{"compound": "rhombohedral AsBi3O7", "space_group": "R3m, rhombohedral", "method": "r2SCAN", "in-plane (ab) electron effective mass [m₀]": 2.9, "electron effective mass along the c axis [m₀]": 0.47}
{"compound": "triclinic C14H11NO2S", "space_group": "P-1, triclinic", "method": "r2SCAN+rVV10", "me* at 23° from [111] [m₀]": 3.7, "me* at 24° from [1−1−1] [m₀]": 13, "me* at 6° from [1−11] [m₀]": 39}
{"compound": "tetragonal Co2N4Sr5", "space_group": "P4/ncc, tetragonal", "method": "r2SCAN", "in-plane (ab) electron effective mass [m₀]": 1.4, "electron effective mass along the c axis [m₀]": 1.9}
{"compound": "orthorhombic YbO(OH) (ytterbium oxide hydroxide)", "space_group": "Pnma, orthorhombic", "method": "r2SCAN", "electron effective mass along the c axis [m₀]": 25, "effective electron mass in the b direction [m₀]": 29, "electron effective mass along [100] [m₀]": 30}
{"compound": "orthorhombic GaLiNa2P2", "space_group": "Cmce, orthorhombic", "method": "r2SCAN", "effective electron mass in the b direction [m₀]": 0.81, "electron effective mass along the c axis [m₀]": 0.84, "electron effective mass along [100] [m₀]": 0.91}
{"compound": "monoclinic Dy2HfLi2S6", "space_group": "C2/m, monoclinic", "method": "r2SCAN", "effective electron mass in the b direction [m₀]": 0.49, "electron effective mass at 4° from the a axis [m₀]": 0.53, "electron effective mass me* at 4° from the (001) normal [m₀]": 0.76}
{"compound": "rhombohedral Cr2S3 (chromic sulfide)", "space_group": "R-3m, rhombohedral", "method": "r2SCAN+rVV10", "in-plane (ab) electron effective mass [m₀]": 2.5}
{"compound": "hexagonal Br3RbV", "space_group": "P6_3cm, hexagonal", "method": "r2SCAN+U+rVV10", "in-plane (ab) electron effective mass [m₀]": 23, "electron effective mass along the c axis [m₀]": 18}
{"compound": "tetragonal perovskite strontium zirconium trioxide", "method": "r2SCAN", "in-plane (ab) electron effective mass [m₀]": 0.89, "electron effective mass along the c axis [m₀]": 0.50}
{"compound": "Ag3TeS3Cl", "space_group": "R3m", "method": "r2SCAN+rVV10", "in-plane (ab) electron effective mass [m₀]": 0.34, "electron effective mass along the c axis [m₀]": 0.56}
{"compound": "Li4FeW2SbO12", "space_group": "P1", "method": "r2SCAN+U", "electron effective mass at 14° from the a axis [m₀]": 0.80, "effective mass of electrons at an angle of 17° to the crystallographic b axis [m₀]": 0.89, "electron effective mass me* at 19° from the (001) normal [m₀]": 1.1}
{"compound": "monoclinic C7H7Br", "space_group": "P2_1, monoclinic", "method": "r2SCAN+rVV10", "effective electron mass in the b direction [m₀]": 2.4, "electron effective mass at 3° from the a axis [m₀]": 2.8, "electron effective mass me* at 3° from the (001) normal [m₀]": 11}
{"compound": "Li2BeGeS4", "space_group": "I-4", "method": "r2SCAN", "in-plane (ab) electron effective mass [m₀]": 1.2, "electron effective mass along the c axis [m₀]": 0.66}
{"compound": "monoclinic BiCdClO2", "space_group": "P2_1/m, monoclinic", "method": "r2SCAN+rVV10", "electron effective mass at 13° from the a axis [m₀]": 0.46, "effective electron mass in the b direction [m₀]": 0.94, "electron effective mass me* at 13° from the (001) normal [m₀]": 0.96}
{"compound": "monoclinic BaCo4LuO7", "space_group": "Cc, monoclinic", "method": "r2SCAN+U", "electron effective mass at 3° from the normal to the bc plane [m₀]": 13}
{"compound": "monoclinic NaNpO4Rb2", "space_group": "P2/m, monoclinic", "method": "r2SCAN", "effective electron mass in the b direction [m₀]": 3.9}
{"compound": "C12H14O10", "space_group": "P-1", "method": "r2SCAN+rVV10", "electron effective mass at 4° from the normal to the bc plane [m₀]": 3.1, "electron effective mass me* at 9° from the (001) normal [m₀]": 15, "effective mass of electrons at an angle of 8° to the crystallographic b axis [m₀]": 27}
{"compound": "MnMo2Se4S2", "space_group": "Cc", "method": "r2SCAN+rVV10", "effective electron mass in the b direction [m₀]": 2.2, "electron effective mass along the c axis [m₀]": 2.6, "effective electron mass along a* [m₀]": 11}
{"compound": "monoclinic AsGeSe", "space_group": "C2/m, monoclinic", "method": "r2SCAN+rVV10", "effective electron mass in the b direction [m₀]": 0.32, "electron effective mass me* at 19° from the (001) normal [m₀]": 0.35, "electron effective mass at 19° from the a axis [m₀]": 1.3}
{"compound": "rhombohedral AlAuS2", "space_group": "R-3m, rhombohedral", "method": "r2SCAN", "in-plane (ab) electron effective mass [m₀]": 0.28, "electron effective mass along the c axis [m₀]": 0.46}
{"compound": "Pr5C2Cl9", "space_group": "P-1", "method": "r2SCAN", "effective electron mass at 18° to the c direction [m₀]": 0.62, "effective mass of electrons at an angle of 24° to the crystallographic b axis [m₀]": 1.6, "electron effective mass at 4° from the normal to the bc plane [m₀]": 8.7}
{"compound": "trigonal Cl6CsGeIn", "space_group": "P312, trigonal", "method": "r2SCAN+rVV10", "in-plane (ab) electron effective mass [m₀]": 1.3, "electron effective mass along the c axis [m₀]": 1.1}
{"compound": "orthorhombic As4GeK2Mg3", "space_group": "C222, orthorhombic", "method": "r2SCAN+rVV10", "electron effective mass along the c axis [m₀]": 0.30, "electron effective mass along [100] [m₀]": 0.30, "effective electron mass in the b direction [m₀]": 1.2}
{"compound": "tetragonal Br4CaCsRb", "space_group": "I4mm, tetragonal", "method": "r2SCAN+rVV10", "in-plane (ab) electron effective mass [m₀]": 0.39, "electron effective mass along the c axis [m₀]": 0.41}
{"compound": "monoclinic F5MnZn", "space_group": "P2_1/c, monoclinic", "method": "r2SCAN+U", "electron effective mass at 23° from the normal to the bc plane [m₀]": 2.0, "effective electron mass in the b direction [m₀]": 2.7}
{"compound": "triclinic C13H12O2S2", "space_group": "P-1, triclinic", "method": "r2SCAN+rVV10", "me* at 12° from [011] [m₀]": 4.0, "me* at 13° from [110] [m₀]": 10, "me* at 13° from [1−11] [m₀]": 21}
{"compound": "CaLaO2(O2)", "space_group": "Cm", "method": "r2SCAN", "electron effective mass at 17° from the a axis [m₀]": 2.1, "electron effective mass me* at 17° from the (001) normal [m₀]": 2.8, "effective electron mass in the b direction [m₀]": 5.5}
{"compound": "orthorhombic Ag3S4V", "space_group": "Pmn2_1, orthorhombic", "method": "r2SCAN", "electron effective mass along the c axis [m₀]": 1.3, "effective electron mass in the b direction [m₀]": 2.8, "electron effective mass along [100] [m₀]": 5.0}
{"compound": "Ac2SnBr8", "space_group": "C2/m", "method": "r2SCAN+rVV10", "effective electron mass in the b direction [m₀]": 0.49, "electron effective mass me* at 5° from the (001) normal [m₀]": 3.1, "electron effective mass at 5° from the a axis [m₀]": 11}
{"compound": "AgCrO4", "space_group": "P21/c", "method": "r2SCAN+rVV10", "effective electron mass at 8° to the c direction [m₀]": 0.84, "effective electron mass in the b direction [m₀]": 3.1, "electron effective mass at 8° from the normal to the bc plane [m₀]": 12}
{"compound": "monoclinic OsC4O4Cl2 (tetracarbonyldichloroosmium(II))", "space_group": "C2/c, monoclinic", "method": "r2SCAN+rVV10", "electron effective mass at 3° from the a axis [m₀]": 1.2, "electron effective mass me* at 3° from the (001) normal [m₀]": 3.4, "effective electron mass in the b direction [m₀]": 15}
{"compound": "beta-osmium tetraphosphide", "method": "r2SCAN", "effective electron mass at 18° to the c direction [m₀]": 0.49, "electron effective mass at 18° from the a axis [m₀]": 0.69, "effective electron mass at 2° to the b* axis [m₀]": 0.79}